When YGaN2 (P-4m2) is calculated with PET-OMAD-S (machine-learned potential), the ΔEf is -0.93 eV atom⁻¹.